Computed values

| crystal | symmetry | functional | result |
|---|---|---|---|
| FeNbPt14 | P4/mmm, tetragonal | DFT (r2SCAN) | energy above hull 40 meV/atom; cohesive energy 5.95 eV/atom; states at Fermi level 0.93 per eV per atom; unenhanced Sommerfeld coefficient 35.2 mJ/(mol K²); density 19.62 g/cm³; formation energy with spin-orbit coupling -0.266 eV/atom |
| Co6SiV | P4/mmm, tetragonal | DFT (r2SCAN) | energy above hull 148 meV/atom; cohesive energy 4.80 eV/atom; states at Fermi level 0.96 per eV per atom; unenhanced Sommerfeld coefficient 18.00 mJ/(mol K²); density 8.27 g/cm³ |